Simulation summary

| Crystal | Space group | Method | Result |
|---|---|---|---|
| AgSrAs | P4₂/mmc | PET-OMAD-S (machine-learned potential) | unit cell volume 184.7 Å³; number of formula units Z 2 |
| TiTa₂MoCo₈ | P3m1 | MACE-MPA-0 (machine-learned potential) | cell volume (Z = 1) 150.3 Å³ |
| Ti₃Mo₂WGe₂Si | Amm2 | HSE06 hybrid DFT | volume of the unit cell 274.6 Å³; number of formula units Z 2 |
| Mg₅Ag₆Pb | C2/m | DFT (PBEsol) | cell volume V (Z = 2) 443.8 Å³ |
| PrScS₃ | Pnma | r2SCAN meta-GGA | unit-cell volume (Z = 4) 451.0 Å³ |
| ordered In₀.₅Ga₂.₅BSb₄ | R3m | r2SCAN+SOC | volume of the conventional unit cell (hexagonal axes) 1290 Å³; number of atoms in the cell 48 |
| Al₂P | C2/m | DFT-LDA | unit cell volume 197.8 Å³; number of formula units Z 4 |
| Cs₂KCu₃AsP | R3m | HSE06 hybrid DFT | unit cell volume (hexagonal axes) 704.1 Å³; number of atoms in the cell 24 |
| HfZr₂Ag | P4/mmm | r2SCAN meta-GGA | cell volume V 85.46 Å³; number of atoms in the cell 4; volume per atom 21.36 Å³ |
| La₄Al₃FeC₄N₄ | I4̄2m | r2SCAN meta-GGA | cell volume (Z = 2) 422.3 Å³ |
| beta-As2Te3 | R-3m | r2SCAN+rVV10 | unit cell volume (hexagonal axes, Z = 3) 425.1 Å³ |
| MgZnO2 | R-3m | PET-OMat-S+D3(BJ) (machine-learned potential) | cell volume V (hexagonal axes) 115.7 Å³; number of atoms in the cell 12 |
| PbSi₄ | R3m | WC | cell volume (hexagonal axes) 710.4 Å³; number of atoms in the cell 30; volume per atom 23.68 Å³ |
| PdAsP | Cc | r2SCAN meta-GGA | volume of the unit cell (Z = 4) 220.9 Å³ |
| lanthanum metal (La) | P6₃/m | DFT (PBEsol) | unit cell volume (2 atoms) 68.93 Å³ |
| FePt₂Ni | I4/mmm | r2SCAN meta-GGA | volume of the conventional unit cell 108.1 Å³; number of atoms in the cell 8 |
| ScZr2Cu3Al3 | Amm2 | HSE06 hybrid DFT | cell volume V 300.0 Å³; number of atoms in the cell 18 |
| Mg₃Ta₃N₇ | R3 | HSE06 hybrid DFT | volume of the conventional unit cell (hexagonal axes) 432.5 Å³; number of formula units Z 3 |
| PbSiC2 | P-4m2 | MACE-MPA-0 (machine-learned potential) | volume of the conventional unit cell (Z = 1) 57.82 Å³; volume per atom 14.46 Å³ |
| L12 Au₃Cu | - | WC | unit-cell volume (Z = 1) 64.26 Å³ |
| CeCuF5 | C2/c | r2SCAN meta-GGA | volume of the unit cell (28 atoms) 444.1 Å³ |
| Y₆Cu₁₆Al₇ | Fm3̄m | r2SCAN meta-GGA | unit cell volume 1846 Å³; number of formula units Z 4 |
| Zn₃SeTe₂ | P3m1 | PBE+D3(BJ) | cell volume V 158.0 Å³; number of atoms in the cell 6 |
| BiCdO₂Cl | P2₁/m | HSE06+D3 | unit cell volume (10 atoms) 182.3 Å³; volume per atom 18.23 Å³ |
| diamond-cubic germanium | Fd3̄m | GFN1-xTB (tight binding) | volume of the unit cell 195.2 Å³; number of atoms in the cell 8; volume per atom 24.40 Å³ |
| Sr₂Mg₆Si₃ | P6̄2m | r2SCAN meta-GGA | unit cell volume (Z = 1) 269.4 Å³; volume per atom 24.49 Å³ |
| HfCo₄Ge₂ | P4₂/mnm | r2SCAN meta-GGA | unit cell volume 185.6 Å³; number of atoms in the cell 14; volume per atom 13.26 Å³ |
| CdAuF5 | P-1 | r2SCAN meta-GGA | conventional cell volume 112.8 Å³; number of atoms in the cell 7 |
| CuAl2(SeO3)4 | P21/c | r2SCAN+U+rVV10 | unit cell volume 988.8 Å³; number of formula units Z 4 |
| BaCa2Al | P21/m | DFT (PBEsol) | unit cell volume (8 atoms) 304.1 Å³ |
| Ca₂Pd₃Au | R3̄m | MACE-MPA-0 (machine-learned potential) | cell volume (hexagonal axes, Z = 3) 358.1 Å³ |
| ScMg₂Rh | Cmcm | r2SCAN meta-GGA | cell volume V (Z = 4) 313.9 Å³; volume per atom 19.62 Å³ |